Computed values

AsB₄N₂P [No. 156]
functional: MS-PBEl
cell volume V: 74.85 Å³
number of formula units Z: 1
volume per atom: 9.356 Å³

Ga₂MgTe₄ [No. 5]
functional: GGA-PBEsol
unit cell volume: 440.3 Å³
number of formula units Z: 2

MoV₉ [No. 12]
functional: HSE06 hybrid DFT
unit cell volume: 265.3 Å³
number of atoms in the cell: 20
volume per atom: 13.26 Å³

anatase (O₂Ti)
functional: GGA-PBE
unit-cell volume (12 atoms): 140.5 Å³

As₃Cs₂KZn₃ [No. 187]
functional: r2SCAN+rVV10
unit cell volume: 257.2 Å³
number of formula units Z: 1
volume per atom: 28.58 Å³

C₂ClFLa₂P₄ [No. 6]
functional: HSE06 hybrid DFT
unit cell volume: 219.4 Å³
number of atoms in the cell: 10

Cu₃MgNi₂ [No. 191]
functional: HSE06 hybrid DFT
unit cell volume (Z = 1): 80.10 Å³
volume per atom: 13.35 Å³

HfNiP [P-6m2]
functional: HSE06 hybrid DFT
cell volume (3 atoms): 42.92 Å³

B1 CdSe
functional: SevenNet-l3i5 (machine-learned potential)
unit cell volume: 190.0 Å³
number of formula units Z: 4

ordered In₀.₅Ga₀.₅P₀.₇₅As₀.₂₅ [No. 160]
functional: GFN1-xTB (tight binding)
volume of the conventional unit cell (hexagonal axes, 24 atoms): 584.2 Å³

Ag₂KS₃Sb [No. 2]
functional: revPBE
unit cell volume (28 atoms): 770.0 Å³
volume per atom: 27.50 Å³

CrS [No. 15]
functional: BEEF-vdW
unit cell volume: 129.6 Å³
number of formula units Z: 4
volume per atom: 16.20 Å³

Li3Mn2PaSe6 [C2/m]
functional: r2SCAN meta-GGA
unit cell volume (24 atoms): 507.4 Å³

Fe₈MnP [No. 194]
functional: r2SCAN meta-GGA
unit cell volume: 235.2 Å³
number of formula units Z: 2
volume per atom: 11.76 Å³

BiInTe₃ [No. 11]
functional: r2SCAN+rVV10
volume of the unit cell: 390.5 Å³
number of atoms in the cell: 10

O₆Sr₃U [No. 14]
functional: r2SCANh
unit cell volume (Z = 2): 321.0 Å³